Calculated properties

r²SCAN+rVV10 predicts that molybdenum cadmium arsenide (Mo2CdAs2) (R-3) has a formation energy of -0.1 eV per atom.
PBE gives MoZrTiN3 (I4mm) (remark: doubtful: it includes the strain energy of another functional's geometry) a formation energy of -1.2 eV per atom.
PET-OMat-S (machine-learned potential) gives intermetallic Co3NiAl4 (Im-3m) a formation energy of -0.6 eV per atom.
r2SCAN predicts that Y2Fe3NiGe2Si2 (C2) has a formation energy of -0.6 eV per atom.
r2SCAN predicts that zirconium palladium antimonide (ZrPdSb) (Pnma) has a formation energy of -0.8 eV per atom.
r2SCAN predicts that calcium zirconium oxide (Ca2Zr5O12) (P1) has a formation energy of -3.6 eV per atom.
r2SCAN gives intermetallic Mg6PtCd2 (P-62m) a formation energy of -0.3 eV per atom.
r2SCAN gives WSSe (R3m) (remark: doubtful: it includes the strain energy of another functional's geometry) a formation energy of -0.7 eV per atom.
r²SCAN+rVV10 predicts that SnSb (R3m) has a formation energy of 0.0 eV per atom.
PBEsol gives intermetallic TiTaW2 (P4/mmm) a formation energy of 0.0 eV per atom.
r2SCAN predicts that intermetallic HfNiBe (Pnma) has a formation energy of -0.4 eV per atom.
r²SCAN+rVV10 predicts that LuPtSn (F-43m) has a formation energy of -1.1 eV per atom.
HSE06+D3 gives Tl2S (P63/mmc) a formation energy of -0.3 eV per atom. Measurements on Tl2S (anti-CdI2 type) find a formation enthalpy of -97 kJ/mol, or -0.335 eV/atom.
r2SCAN predicts that sodium copper carbide (Na3CuC4) (R-3m) has a formation energy of 0.3 eV per atom.
r2SCAN predicts that strontium niobium nitride (SrNbN2) (P4/nmm) has a formation energy of -1.2 eV per atom.
r2SCAN gives intermetallic MgHfOs2 (Fm-3m) a formation energy of -0.1 eV per atom.
r2SCAN gives intermetallic TcIrAl2 (Fm-3m) a formation energy of -0.7 eV per atom.
r2SCAN gives lanthanum titanium nitride (La3Ti2N6) (I4/mmm) a formation energy of -1.6 eV per atom.
r²SCAN+rVV10 gives bismuth uranium oxide (BiUO4) (R-3m) a formation energy of -2.7 eV per atom.
r²SCAN+rVV10 gives SiNF7 (R3m) a formation energy of -2.1 eV per atom.
PBE predicts that LiFeCoGe (F-43m) has a formation energy of -0.2 eV per atom.
PBE predicts that Nb5Si3 (I4/mcm) has a formation energy of -0.7 eV per atom. Experiment gives Nb5Si3 (I4/mcm) a formation enthalpy of -486 kJ/mol (298 K).
r2SCAN predicts that RbReO4 (R3m) has a formation energy of -2.0 eV per atom. Experiment gives RbReO4 (I41/a) a formation enthalpy of -256.9 kcal/mol, or -1.857 eV/atom (298 K).
r2SCAN gives ordered Ta0.5Nb0.5C (P4/mmm) a formation energy of -0.7 eV per atom.